CaEu₄F₁₀ (space group #71) / r2SCAN shifted to the HSE06 gap / refractive index n along [100] at λ = 589 nm 1.66 / index of refraction along b at a wavelength of 589 nm 1.65 / refractive index at 589 nm for light polarized along c 1.66